Within r²SCAN, ZrCo2Si2 (space group I4/mmm) is found to have a resistivity at 300 K (a) of 18 μΩ cm and a resistivity at 300 K (c) of 7.5 μΩ cm. Within HSE06, MgPd4Te (magnesium palladium telluride) (space group No. 38) is found to have a calculated band gap with spin-orbit coupling of 0.00 eV. Fe2(SeO4)3 (space group P21/c) was studied in HSE06, where its sizes of the largest moments within atomic spheres (Fe) equals 4.08 μB. Within HSE06, Cs2NaLi2Br5 (cesium sodium lithium bromide) (space group No. 12) is found to have an energy of formation of -1.84 eV/atom. Ba2AmSnO6 (barium americium tin oxide) (space group No. 225) was studied in HSE06, where its calculated least direct gap equals 2.71 eV. AcBrCl2 (space group No. 6) was studied in HSE06, where its calculated least direct gap equals 5.80 eV, its calculated band gap with spin-orbit coupling equals 5.65 eV and its calculated least direct gap with spin-orbit coupling equals 5.65 eV. La on Zr's site next to Ta on Hf's site in HfZrO4 (space group Pc) (an ordered alloy) was studied in PBE0, where its transition level above valence band (+1/0) equals 0.96 eV and its transition level above valence band (0/-1) equals 5.18 eV. Within r²SCAN, FeP6Si (space group No. 12) is found to have an interband onset of 0.35 eV, a sunlight absorbed by an opaque piece of 56 %, a daylight through a 10 nm film of 27 %, a width of hyperbolic range of 0.00 eV and a mean interband ε2 from 800 to 2500 nm of 2.5. intermetallic TiTaFeCo (space group No. 216) (-1% biaxial strain in the (001) plane) was studied in LDA, where its density of states within about 0.2 eV of the Fermi level equals 1.190 states/eV per atom, its mean Fermi velocity equals 2.819 10⁵ m/s, its spin polarisation near the Fermi level equals 3.98 % and its largest spin moment on one atom equals 0.630 μB. Within HSE06, Tl_i in CdN3O6Tl (space group No. 146) is found to have a transition level above valence band (+1/0) of 2.69 eV and a transition level below conduction band (+1/0) of 1.16 eV. Within r²SCAN, intermetallic CaAl3 (space group No. 166) is found to have an absorption of a small sphere in water (400 to 700 nm) of 12 μm²/μm³ and an absorption of a small sphere in water (700 to 1350 nm) of 3.4 μm²/μm³. Within HSE06+SOC, holes in the valence band of CInZr2 MAX phase (space group No. 194) is found to have a highest power factor over relaxation time (900 K) of 3.5 ×10¹⁰ W/(m K² s). Within HSE06, Ba2Zn4Bi3P (barium zinc bismuth phosphide) (space group No. 21) (+3% biaxial strain in the (001) plane, other dimensions held) is found to have a mean in-plane stress, positive in tension of 2.806 GPa. The (011) surface of U8VMo2Tc (space group Pmmm) was studied in r²SCAN+rVV10, where its surface energy equals 2.54 J/m2. Within r²SCAN, intermetallic CaNi2In (space group No. 51) is found to have an interband ε2 (3 eV) of 9.9 and an interband ε2 (5 eV) of 5.5. post-perovskite calcium ruthenium trioxide (at 600 K) was studied in r²SCAN, where its median speed (heat carriers along the best direction) equals 3.0 km/s and its median lifetime (heat carriers along the best direction) equals 2.3 ps. Within r²SCAN, RuAsP (space group P2/m) is found to have a lattice constant a of 5.277 Å, a lattice constant b of 2.952 Å and a lattice constant c of 6.059 Å. Within r²SCAN, intermetallic Rh2Zn2Al7 (space group No. 12) is found to have an energy of formation of -0.46 eV/atom. Zr3W3C5 (zirconium tungsten carbide) (space group No. 8) was studied in PBEsol, where its volume equals 12.2 Å³/atom. intermetallic LaIrRh (space group No. 74) was studied in LDA, where its energy of formation equals -0.71 eV/atom. Ba3Ta2O7 (barium tantalum oxide) (space group No. 139) was studied in r²SCAN, where its electrons per atom (filled shells, Ba 5p) equals 5.9, its band centre from the Fermi level (filled shells, Ba 5p) equals -14.60 eV, its electrons per atom (filled shells, Ta 5d) equals 2.8, its band centre from the Fermi level (filled shells, Ta 5d) equals -5.51 eV, its electrons per atom (filled shells, O 2p) equals 5.0 and its band centre from the Fermi level (filled shells, O 2p) equals -6.09 eV. BaCu2P2S6 (space group No. 2) was studied in r²SCAN, where its volume equals 23.4 Å³/atom. Within r²SCAN, Ce3Pa2PuN6 (cerium protactinium plutonium nitride) (space group No. 12) is found to have a mean Bader basin volume (Ce) of 19.2 Å³, a mean Bader basin volume (Pa) of 17.4 Å³, a mean Bader basin volume (Pu) of 18.4 Å³ and a mean Bader basin volume (N) of 13.2 Å³. Within r²SCAN, Cl2F4OsTl2 (space group No. 12) is found to have an electron mass (along c) of 14 m_e and an electron mass (along b) of 47 m_e. intermetallic Pt3Zn3Ga (space group No. 166) was studied in r²SCAN, where its permittivity at 633 nm (ε1) equals -12 and its permittivity at 633 nm (ε2) equals 11. beta-NaFeO2-type magnesium silicon nitride (+2.4% uniaxial strain along [100]) was studied in r²SCAN, where its lowest optical phonon at the zone centre (negative if imaginary) equals 216.9 cm⁻¹, its mean electronic relative permittivity equals 4.085 and its long-wavelength refractive index (mean over directions) equals 2.021. Ge3OY5 (space group No. 193) was studied in r²SCAN, where its states at the Fermi level per eV per atom of its element (Y 4d) equals 0.54, its states at the Fermi level per eV per atom of its element (Ge 4s) equals 0.003, its states at the Fermi level per eV per atom of its element (Ge 4p) equals 0.046 and its states at the Fermi level per eV per atom of its element (O 2p) equals 0.032. Within HSE06, NZP-type calcium titanium phosphate(0001) surface (Ti termination above 3 O, from the bulk band edges) is found to have a surface electron affinity of 4.41 eV. SnSi5 (space group I-4m2) (+1.2% uniaxial strain along [110]) was studied in HSE06, where its calculated smallest direct gap equals 0.884 eV. Within DD-r²SCANH with spin-orbit coupling, NaCaCuSi (space group Pmn21) is found to have a calculated band gap of 0.31 eV. Within r²SCAN, Y2Ge (yttrium germanide) (space group No. 140) is found to have a volume of 26.1 Å³/atom. SrRu3O9 (strontium ruthenium oxide) (space group No. 11) was studied in r²SCAN, where its bulk over shear modulus equals 1.49, its longitudinal sound speed equals 6.53 km/s, its transverse sound speed equals 3.89 km/s, its mean sound speed equals 4.30 km/s, its Debye temperature equals 557 K and its minimum lattice thermal conductivity equals 1.5 W/(m K).